Calculated properties

Crystal & Symmetry & System & Method & Result \\
\hline
Ag2GaAlS4 & I-4 & electrons & r2SCAN + spin-orbit coupling & maximum power factor per unit relaxation time (PF/τ) at 300 K 1.9 ×10¹⁰ W/(m K² s); maximum power factor per unit relaxation time (PF/τ) at 600 K 5.1 ×10¹⁰ W/(m K² s); maximum power factor per unit relaxation time (PF/τ) at 900 K 9.1 ×10¹⁰ W/(m K² s) \\
orthorhombic BaS₆ & Pbca, #61 & - & r2SCAN+rVV10 & electron effective mass m* 1.10 m_e \\
orthorhombic FeCo₅Pt₁₂ & Cmmm, #65 & - & r2SCAN + spin-orbit coupling & spin magnetisation 0.80 T \\
Ni5SiSe2 & I4/mmm & sheet, 3 layers & rVV10 & cleaving energy 0.6 J/m2 \\